DFT results

TiSnSb in Fddd, orthorhombic by GGA-PBEsol -> cell volume V 1015 Å³, number of atoms in the cell 48, volume per atom 21.15 Å³
Ti3C2N in Immm, orthorhombic by r2SCAN meta-GGA -> unit cell volume (Z = 2) 119.2 Å³
La3Sn in Pm-3m by GGA-PBE -> unit cell volume 128.8 Å³, number of atoms in the cell 4, volume per atom 32.19 Å³
Sc2IrO5 in P21/c by r2SCAN meta-GGA -> volume of the unit cell (Z = 8) 715.5 Å³
SiCO4 in P63mc by GGA-PBEsol -> volume of the unit cell 161.8 Å³, number of formula units Z 2
LaYAuZn in P4mm by GGA-PBEsol -> unit-cell volume (Z = 1) 94.64 Å³
Cu7Sn in Fm-3m, cubic by GFN1-xTB (tight binding) -> unit cell volume (32 atoms) 448.2 Å³, volume per atom 14.01 Å³
cubic CrN by PET-OMat (a learned potential that was trained on PBE), at its own relaxed structure and not DFT's -> unit cell volume (8 atoms) 70.40 Å³
Bi15Sc16WO48 in R3, rhombohedral by r2SCAN meta-GGA -> unit cell volume (hexagonal axes, Z = 3) 3257 Å³
ZrTi3V6Ir2 in R3m, rhombohedral by r2SCAN+SOC -> cell volume V (hexagonal axes, 36 atoms) 549.6 Å³
CaBr2 in Fm-3m, cubic by DFT-LDA -> conventional cell volume (12 atoms) 332.4 Å³, volume per atom 27.70 Å³
Ta8Re in I4/mmm, tetragonal by GGA-PBEsol -> volume of the conventional unit cell (Z = 2) 310.0 Å³
NaTlMgTiNbTe5 in Pm, monoclinic by r2SCAN meta-GGA -> unit cell volume (Z = 2) 551.0 Å³
WO3 in P63cm, hexagonal by HSE06 hybrid DFT -> cell volume V 360.2 Å³, number of formula units Z 6
KNaLi2Se2 in P4mm, tetragonal by SevenNet-l3i5 (machine-learned potential) -> unit-cell volume 137.0 Å³, number of formula units Z 1
CsTcF6 in R-3m, rhombohedral by GGA-PBEsol -> cell volume (hexagonal axes) 442.3 Å³, number of formula units Z 3
Sn2GeC in P-6m2, hexagonal by PET-OMAD-S (machine-learned potential) -> unit cell volume (8 atoms) 179.6 Å³
CsCl-type AlRu by GGA-PBE -> cell volume V 27.08 Å³, number of atoms in the cell 2
InGa2B2Sb5 in R3m by r2SCAN meta-GGA -> unit cell volume (hexagonal axes) 768.3 Å³, number of atoms in the cell 30, volume per atom 25.61 Å³
Ca2GaSi3 in Pmm2, orthorhombic by GGA-PBEsol -> volume of the conventional unit cell 121.1 Å³, number of formula units Z 1, volume per atom 20.19 Å³
Mg5Li in P-62m by DFT-LDA -> volume of the unit cell (6 atoms) 126.1 Å³, volume per atom 21.01 Å³
CdCrSi4O10 in P4/ncc, tetragonal by SevenNet-0 (machine-learned potential) -> unit cell volume (Z = 4) 850.7 Å³
Rh2ZnPdBi8 in Fmmm, orthorhombic by PET-OMAD-S (machine-learned potential) -> cell volume (48 atoms) 1226 Å³
La3Cu4Ga4 in I-43m, cubic by r2SCAN meta-GGA -> cell volume 440.5 Å³, number of formula units Z 2
Hf3Zr2TiC4N2 in P21/m by GGA-PBEsol -> unit cell volume 282.2 Å³, number of formula units Z 2, volume per atom 11.76 Å³
Ni3PO7 in R3m, rhombohedral by GGA-PBEsol (remark: not the ground state; doubtful) -> cell volume (hexagonal axes, 33 atoms) 345.0 Å³
Na2BrI in P4/mmm, tetragonal by r2SCAN0 -> conventional cell volume (4 atoms) 119.5 Å³
InGaAsSb in I212121 by r2SCAN meta-GGA -> cell volume 457.4 Å³, number of atoms in the cell 16
HfSSe in Pnma, orthorhombic by PET-OMAD-S (machine-learned potential) -> unit-cell volume (12 atoms) 246.0 Å³
GeSb2Br2 in P-3m1, trigonal by r2SCAN+rVV10 -> unit cell volume 161.2 Å³, number of formula units Z 1, volume per atom 32.24 Å³
AuCl in Fm-3m, cubic by SevenNet-0 (machine-learned potential) -> conventional cell volume 180.1 Å³, number of formula units Z 4
Al4P3Sb in Amm2, orthorhombic by GFN1-xTB (tight binding) -> unit cell volume 353.3 Å³, number of formula units Z 2